Simulation summary

Calculations on orthorhombic Cs2 Ge3 Mg1 Se8 in P212121, No. 19 with HSE06+D3 yield a unit cell volume (Z = 4) of 1640 Å³.
Calculations on L21 TaFe2Al with DFT-PBEsol yield a unit cell volume (Z = 4) of 199.8 Å³.
Calculations on tetragonal Au1 Co1 Ti6 in I4/mmm, No. 139 with DFT-PBEsol yield a unit cell volume (Z = 2) of 247.6 Å³.
With r2SCANh, we obtain for triclinic Bi7 O48 Pt1 Sc7 Sn1 Sr16 in P-1, No. 2 a unit cell volume of 1085 Å³, a number of formula units Z of 1 and a volume per atom of 13.56 Å³.
Calculations on tetragonal Cs2 Mg1 Se4 Sn1 in I-42m, No. 121 with DFT-HSE06 yield a unit cell volume (16 atoms) of 542.7 Å³.
With DFT-HSE06, we obtain for tetragonal Co1 Fe3 Ni12 in P4/mmm, No. 123 a unit cell volume of 179.4 Å³ and a number of formula units Z of 1.
Calculations on Sc3Si2 in P4/mbm with DFT-r2SCAN yield a unit cell volume (10 atoms) of 193.8 Å³ and a volume per atom of 19.38 Å³.
Calculations on stannite-type Cu2HgGeS4 with DFT-PBE yield a unit cell volume (Z = 2) of 332.0 Å³.